Simulation summary

1. YZnAsO (P4/nmm), (102) surface: r2SCAN+rVV10 surface ionization energy 3.91 eV
2. ordered Si<sub>0.5</sub>Ge<sub>0.5</sub> (P4<sub>3</sub>22, No. 95), -1.2% strain applied along the [001] axis: Tersoff (force field) volume 21.2 Å³ per atom
3. orthorhombic Mg<sub>2</sub>PN<sub>3</sub>(100)/TiO<sub>2</sub>(100) (P4<sub>2</sub>/mnm) heterojunction: r2SCAN+rVV10 with HSE06 band edges valence offset (film less substrate) 2.14 eV, conduction offset (film less substrate) 3.91 eV
4. Al9 Ir2 Sr1 (P6/mmm, No. 191): r2SCAN resistivity times mean free path along worst axis 42.9 ×10⁻¹⁶ Ω m²
5. Lu3 Tl5 (Cmcm, No. 63): r2SCAN mean Bader basin volume (Lu) 17.6 Å³, mean Bader basin volume (Tl) 30.3 Å³
6. Cu2 Pt1 Rh1 (R3m, No. 160), (11-20)-oriented surface, 4.0-Å-thick slab: r2SCAN+SOC density of states within about 0.2 eV of the Fermi level 1.134 states/eV per atom
7. cobalt antimony sulfide (CoSbS) (P2<sub>1</sub>3, No. 198): HSE06 calculated least direct gap 1.58 eV, calculated band gap with spin-orbit coupling 1.33 eV [lab value: CoSbS (Pbca): band gap = 0.69 eV (undoped, from high-temperature resistivity, Arrhenius fit of resistivity), band gap = 0.69 eV (thermal gap from high-temperature resistivity, Arrhenius fit of resistivity)]
8. Mn1 Ni1 Pt1 Sn1 (F-43m, No. 216), pressure: 4 GPa: r2SCAN density of states within about 0.2 eV of the Fermi level 0.449 states/eV per atom, mean Fermi velocity 6.652 10⁵ m/s, spin polarisation near the Fermi level -17.87 %, largest spin moment on one atom 3.950 μB
9. C<sub>8</sub>H<sub>21</sub>O<sub>4</sub>PS (P-1, No. 2): r2SCAN+rVV10 mean Bader charge (C) -0.36 e, mean Bader charge (H) 0.08 e, mean Bader charge (P) 2.74 e, mean Bader charge (O) -1.40 e, mean Bader charge (S) 4.01 e
10. Sr2YInS5 (Cmc21), (100) surface, ending in Sr2YInS5 over Sr2YInS5: r2SCAN outer atoms move out from slab middle (Sr) -0.26 Å, outer atoms move out from slab middle (Y) -0.34 Å, outer atoms move out from slab middle (In) -0.16 Å
11. Ca1 K1 O4 P1 (Pnma, No. 62): r2SCAN energy above hull 0.0 meV/atom, cohesive energy 5.40 eV/atom, density 3.20 g/cm³
12. SrAs2O4 (C2): r2SCAN+rVV10 calculated band gap 4.15 eV